DFT results

Task: estimate the r2SCAN meta-GGA result for barytocalcite Ba₀.₅Ca₀.₅CO₃ (T = 300 K).
Answer: lattice thermal conductivity in 100 nm grains 1.2 W/(m K) and isochoric heat capacity 2.02 MJ/(m³ K)